First-principles data

Task: estimate the r²SCAN+SOC result for conduction-band electrons in Bi3O7As (R3m, no. 160).
Answer: (PF/τ)_max (300 K) 17 ×10¹⁰ W/(m K² s), (PF/τ)_max (600 K) 30 ×10¹⁰ W/(m K² s) and (PF/τ)_max (900 K) 37 ×10¹⁰ W/(m K² s)

Q: What does DFT (r2SCAN) give for GaNiLa2 (P21/m, no. 11)?
A: The spectral width of the indefinite-permittivity range is 0.00 eV and the avg. Im ε_inter for λ from 800 to 2500 nm is 42.

Q: What does r²SCAN+rVV10 give for AgYBaTeSe2 (Cmcm, no. 63)?
A: The mean Ag Bader volume is 20.7 Å3, the mean Ba Bader volume is 27.8 Å3, the mean Y Bader volume is 15.7 Å3, the mean Te Bader volume is 38.4 Å3 and the mean Se Bader volume is 36.1 Å3.

Q: What does r²SCAN+rVV10 give for Zr2Pt2Se5Te3 (Pm) (+1.6% uniaxial strain along [100], other dimensions held)?
A: The theoretical band gap is 0.00 eV.

Q: What does DFT (r2SCAN) give for NaCl-type CeS?
A: The imaginary part of the interband dielectric function at 0.5 eV is 37, the imaginary part of the interband dielectric function at 0.75 eV is 38, the imaginary part of the interband dielectric function at 1 eV is 19, the imaginary part of the interband dielectric function at 1.25 eV is 14, the imaginary part of the interband dielectric function at 1.5 eV is 6.5 and the imaginary part of the interband dielectric function at 2 eV is 9.3.

Task: estimate the DFT (r2SCAN) result for In5MgS8 (F-43m, no. 216).
Answer: mean Mg Bader volume 6.8 Å3, mean In Bader volume 16.7 Å3 and mean S Bader volume 29.3 Å3

Task: estimate the DFT (r2SCAN) result for Mg2HfNbN4 (P2/m).
Answer: volume-normalised absorption cross-section of a small spherical particle in water over 400–700 nm 3.0 μm²/μm³ and volume-normalised absorption cross-section of a small spherical particle in water over 700–1350 nm 20 μm²/μm³

Q: What does DFT (r2SCAN) give for MgTiNb2 (P21/m)?
A: The formation enthalpy is 0.03 eV per atom.

Task: estimate the DFT (r2SCAN) result for the (101) surface of Cr3Al4 (I4/mmm) (ending in half a plane of Cr over Al and Cr).
Answer: specific surface energy 1.86 J/m2

Task: estimate the hybrid DFT (HSE06) result for α-quartz GeO2 (-3% uniaxial deformation along [0001], cell otherwise fixed) (remark: doubtful).
Answer: harmonic average of the effective mass of holes over crystal directions 3.356 m0

Q: What does hybrid DFT (HSE06) give for SmBrClF (R3m, no. 160) (remark: 4f levels left out)?
A: The theoretical smallest valence-to-conduction band separation at the same k-point is 5.29 eV.

Task: estimate the DFT (r2SCAN) result for In2PtY8 (C2/m, no. 12).
Answer: theoretical band gap 0.00 eV

Q: What does r²SCAN+rVV10 give for C8H12Cl6CuN4S2 (P-1, no. 2)?
A: The ⟨q_Bader⟩(Cu) is 0.97 e, the ⟨q_Bader⟩(C) is 0.36 e, the ⟨q_Bader⟩(N) is -1.32 e, the ⟨q_Bader⟩(H) is 0.32 e, the ⟨q_Bader⟩(S) is 0.39 e and the ⟨q_Bader⟩(Cl) is -0.53 e.

Task: estimate the hybrid DFT (HSE06) result for SnAu2MgS4 (P-42m, no. 111).
Answer: theoretical band gap 0.63 eV

Q: What does DFT (r2SCAN) give for NbSrBa2O6 (P21/c, no. 14)?
A: The magnetization is 0.071 T and the spin polarization at the Fermi level is -100 %.

Q: What does r²SCAN's bands fitted to HSE06's (with spin-orbit coupling) give for Ca3Mg2Cu2As4 (P-3m1)?
A: The bandgap of the input band structure (HSE06 with SOC) is 0.87 eV.